DFT results

- MoMg3O6 in R3, rhombohedral: r²SCAN+rVV10 strongest Raman line above 50 cm⁻¹ 795 cm⁻¹, scattering efficiency of the strongest Raman line above 50 cm⁻¹ 328.0 10⁻⁹ per cm and steradian, scattering efficiency of all the Raman lines above 50 cm⁻¹, longitudinal ones aside 1084.6 10⁻⁹ per cm and steradian, share of the strongest Raman line in the spectrum's area 30 %, highest vibration at Γ, without the longitudinal shift 795 cm⁻¹